At the r²SCAN with HSE06 band edges level, Sn in contact with a-Al2O3 (remark: a learned potential made the glass; doubtful) shows a hole barrier of 4.13 eV.

At the DFT-HSE06 level, Nb on Ti's site in amorphous TiO2 (remark: this method missed its lab check; a learned potential made the glass; only 3 of 6 sites gave a value) shows a standard deviation over sites of the vertical level above valence band (charge 0 to +1) of 0.22 eV.

At the r²SCAN+rVV10 level, melt-quenched amorphous SnZnGaOx (Sn:Zn:Ga = 53:24:23) (remark: a learned potential made the glass) shows a density of 6.180 g/cm³, a Young's modulus of 122.547 GPa, a mean coordination of the cations of 5.199, a mean bond length of 2.020 Å and a formation energy of -1.775 eV/atom.

According to TM, MgZrTe2 [P63/mmc] (pressure: 2 GPa) (remark: doubtful: the gap is so narrow that the bands may be inverted) has an electron effective mass of 0.59 electron masses.

According to HSE06+D3, tellurite (TeO2) has a formation energy of -0.99 eV per atom. Measurements on it find a formation enthalpy of -323 kJ/mol, or -1.12 eV/atom (orthorhombic).

At the DFT-r2SCAN level, type-II clathrate Si (at T = 600 K) shows a median free path (heat carriers) of 260 nm, a median speed (heat carriers) of 4.7 km/s and a median lifetime (heat carriers) of 58 ps.

At the DFT-r2SCAN level, Sc5Pd4Au [P4/mmm] shows a volume of 18.2 Å³ per atom.

According to DFT-r2SCAN, V8Ir [I4/mmm] has a log moment slope with log volume of 15.1 and a hydrostatic bulk modulus of 216 GPa.

At the r²SCAN with HSE06 band edges level, a substitutional F impurity at the S site (F_S) in SrGaAlS4 [P4/nbm] shows a zero phonon line (hole capture at charge 0) of 2.80 eV, a relaxation energy (hole capture at charge 0) of 1.30 eV, a mean phonon energy (hole capture at charge 0) of 26 meV, a classical barrier to nonradiative capture (hole capture at charge 0) of 0.43 eV, an emission peak if radiative (hole capture at charge 0) of 1.50 eV and an emission width at 300 K (hole capture at charge 0) of 0.64 eV.

At the DFT-r2SCAN level, Li2YPt3 [P6/mmm] shows a formation energy of -0.82 eV per atom.

At the DFT-r2SCAN level, Co3Ir [Pmm2] shows a volume of 11.8 Å³ per atom.

At the r²SCAN+rVV10 level, the (112) facet of CuAu-ordered Ga0.5Al0.5As [P-4m2] shows a surface ionization energy of 5.41 eV.

At the r²SCAN+rVV10 level, C18H14Cl2N2Zn [P-1] shows a formation energy of -0.12 eV per atom.

According to DFT-HSE06, Th3P4 [I-43d] has an electronic permittivity of 17.6, a refractive index of 4.20, a birefringence of 0.000, a reflectance below the gap of 0.378 and an electronic polarisability of 33.0 Å³ per formula unit.

At the r²SCAN+U level, MnF3 [Pm-3m] shows a states at the Fermi level per eV per atom of its element (Mn 3d) of 0.32 and a states at the Fermi level per eV per atom of its element (F 2p) of 0.053.

At the PET-OMat-S (machine-learned potential) level, FePt2Pd6 [C2/m] (applied [001]–[010] shear of +1.5%) shows an energy relative to the unstrained cell of 0.893 meV/atom and a shear stress of 1.268 GPa.

At the r²SCAN-L level, Ge3Si4C3 [Cm] ((100) in-plane biaxial strain of +0.5%) shows a density of states within about 0.2 eV of the Fermi level of 0.086 states/eV per atom.

At the r²SCAN+rVV10 level, a HoN(100)/MgSb2O6(100) junction shows a work of separation of 1.42 J/m², a shortest distance across of 2.18 Å and an interface dipole of -4.00 eV.

According to DFT-HSE06, Sm2GaSbO7 [Imma] (remark: 4f levels left out) has a calculated band gap of 4.17 eV.

According to DFT-r2SCAN, Ti4ZnGa3 [Fmmm] has a formation energy of -0.47 eV per atom.

At the r²SCAN+U and HSE06 level, SrV4O10 [P-1] shows a highest polar longitudinal frequency of 1036 cm-1.

According to HSE06+D3, PbBi7O8Cl8 [Pm] (ISPIN = 1) has a volume of 18.2 Å³ per atom.

According to r²SCAN+rVV10, SrCaNi [P21/m] has a log moment slope with log volume of 3.72 and a hydrostatic bulk modulus of 20.7 GPa.

According to DFT-PBEsol, CaPdZnGa [R3m] has a formation energy of -0.53 eV per atom.

At the DFT-r2SCAN level, Zn3MoN4 [I-42m] shows a lowest optical phonon at the zone centre (negative if imaginary) of 147.1 cm⁻¹.

According to DFT-r2SCAN, Sr2PdIn8 [P4/mmm] has a quadrupole coupling size (Pd) of 19.3 MHz and a highest NQR line (Pd) of 5.79 MHz.

According to PBEsol+DMFT at 600 K, Zn9Ti3V4N16 [P-4] (double counting: following, bands: pbesol, kelvin: 600) has a magnetic ions' share of the states at the poorer edge of the gap by DMFT, taken as 0 if there is no gap or a wide band sets it of 0.00 %.

At the DFT-r2SCAN level, Fr2RbPbF6 [Fm-3m] shows an electron density of states mass of 4.6 m_e, an effective density of conduction states at 300 K of 2.5e+20 per cm³, a distance to the next conduction band of its spin of 4.08 eV, a hole mass of 24 m_e, a hole density of states mass of 17 m_e and an effective density of valence states at 300 K of 1.7e+21 per cm³.

At the HSE06 with spin–orbit coupling level, p-type carriers in BaMg3Sn2 [C2/m] shows a highest power factor over relaxation time (300 K) of 1.6 ×10¹⁰ W/(m K² s), a highest power factor over relaxation time (600 K) of 5.7 ×10¹⁰ W/(m K² s) and a highest power factor over relaxation time (900 K) of 8.9 ×10¹⁰ W/(m K² s).

According to DFT-r2SCAN, TaFe4Ni15 [P4/mmm] has a sizes of spin moments (with spin-orbit coupling, Fe) of 3.24 μB.

According to DFT-r2SCAN, Hf4CN [Imma] has a mean interband ε2 from 800 to 2500 nm of 35.

At the DFT-HSE06 level, SiP2S [Pmmn] shows a calculated band gap of 0.58 eV.